Simulation summary

Task: estimate the DFT-PBEsol result for orthorhombic TiW in Cmmm.
Answer: unit cell volume (Z = 2) 62.54 Å³

Q: What does DFT-r2SCAN give for trigonal HfMgSc in P3m1?
A: The unit cell volume is 69.68 Å³ and the number of atoms in the cell is 3.

Q: What does DFT-r2SCAN give for triclinic Ga2MnS2Se2 in P1?
A: The unit cell volume (Z = 1) is 164.7 Å³.

Q: What does DFT-PBEsol give for tetragonal AlLa2O6Sc in I4/m?
A: The unit cell volume (20 atoms) is 237.0 Å³ and the volume per atom is 11.85 Å³.